m-HfO₂, pair made of scandium incorporated on the hafnium sublattice and yttrium incorporated on the hafnium sublattice | PBE0 (remark: the host may rearrange around Sc_Hf–Y_Hf(+1); the host may rearrange around Sc_Hf(+1)) | binding energy (positive if they attract) (Sc_Hf(+1) + Y_Hf(0) → Sc_Hf–Y_Hf(+1)): 1.26 eV
Si, pair made of a substitutional gold atom and the manganese interstitial | DFT (r2SCAN) | binding energy (positive if they attract) (Au_Si(0) + Mn_i(+1) → Au_Si–Mn_i(+1)): 1.26 eV | binding energy (positive if they attract) (Au_Si(-1) + Mn_i(+1) → Au_Si–Mn_i(0)): 1.46 eV | binding energy (positive if they attract) (Au_Si(-1) + Mn_i(0) → Au_Si–Mn_i(-1)): 1.28 eV
GaN, pair made of lithium incorporated on the gallium sublattice and tin incorporated on the gallium sublattice | hybrid DFT (HSE06) | binding energy (positive if they attract) (Fermi level at the valence band's top): 0.27 eV | binding energy (positive if they attract) (Fermi level at mid-gap): 1.00 eV | binding energy (positive if they attract) (Fermi level at the conduction band's bottom): 1.00 eV | binding energy (positive if they attract) (between neutral defects): 3.25 eV